Calculated properties

formula; symmetry; case; method; remark; mean electron mass [electron masses]
PdF2; P21/c, #14; -; r2SCAN+rVV10; -; 2.40
CuPS3; C2/m, #12; -; r²SCAN; -; 0.95
SrLi2GeSe4; I-42m, #121; -; r²SCAN; -; 0.41
LaBSe3; Pna21; -; r²SCAN; -; 2.70
skippenite (Bi2Se2Te); -; biaxial ε_∥ = +4.5%, (11-20) plane; r2SCAN+D3(BJ); -; 0.17
Al2Ca5Si2N8; Pbcn, #60; -; r²SCAN; -; 1.30
PuAgBaO5; C2/c, #15; -; r²SCAN; -; 5.30
PdKH2Cl8; P-1, #2; -; r2SCAN+rVV10; -; 6.40
BiAl(BO3)2; C2; -; HSE06 with spin-orbit coupling where it matters, over all directions; -; 1.78
TlRbGeS3; C2/m, #12; -; r2SCAN+rVV10; -; 1.10
SnB2ZrS3O3; P1; -; GGA-PBEsol; -; 1.40
Mg3WN4; C2/m; +0.5% biaxial strain in the (001) plane; mTASK; -; 1.33
C10H12BrNO2; P21; -; r2SCAN+rVV10; -; 8.30
BaCo2V2O8; R-3; -; r2SCAN+U; -; 3.70
Re2S3Se; P-1; -; N12-SX; -; 0.57
MgTi2O10P2; P21/c, #14; -; r²SCAN; -; 5.80
MnCsAs; P4/nmm, #129; -; r2SCAN+rVV10; -; 0.61
SrRa2Se3; P-3m1, #164; -; r2SCAN+rVV10; -; 0.43
Mg2GeSiP4; I-4, #82; -; mTASK; -; 0.60
MgScInI6; P312; -; r2SCAN+rVV10; -; 2.90
PaRb2Cl6; P-3m1, #164; -; r2SCAN+rVV10; -; 8.60
GeSiS4; I-4, #82; -; GGA-PBEsol; -; 0.78
LaSeS; Cm, #8; -; N12; doubtful; 0.75
SrCd3(CO3)4; R32; -; r²SCAN; -; 0.68
H6O2ICl; R3m, #160; -; r2SCAN+D3(BJ); -; 0.38
double perovskite TaLuCa2O6; -; -; r²SCAN; -; 1.10
CrFeMg30O32; Pmmm, #47; -; r2SCAN+U; -; 44.00
CsCmTe2; R-3m, #166; -; r2SCAN+rVV10; -; 0.53
AcTlTe2; R-3m, #166; -; r2SCAN+rVV10; -; 0.57
CsO3Cl; R3m, #160; -; GGA-PBEsol; -; 1.45
VTaNaO5; C2/c, #15; -; r2SCAN+U; -; 1.70
Li3NbS2Se2; Cmm2; -0.8% biaxial strain in the (100) plane; SOGGA; doubtful; 1.65